Formula; Space group; Method; Absorption of a small sphere in water (400 to 700 nm) [μm²/μm³]; Absorption of a small sphere in water (700 to 1350 nm) [μm²/μm³]
AgBa2CaSr; P4/mmm; DFT-r2SCAN; 62; 7.4
CuNi2Te4; Fd-3m; DFT-r2SCAN; 26; 6.7
AgSc3Zn8; R3m; DFT-r2SCAN; 20; 4.3
Cu4GeZn; Cmcm; DFT-r2SCAN; 19; 2.4
Ni2IrSb6; P-31m; DFT-r2SCAN; 8.0; 2.5
Ag2LaZn10; Fmmm; DFT-r2SCAN; 14; 3.4
B2MnMo; Amm2; DFT-r2SCAN; 13; 3.8
MgZn4Ga2; P-1; DFT-r2SCAN; 6.2; 2.1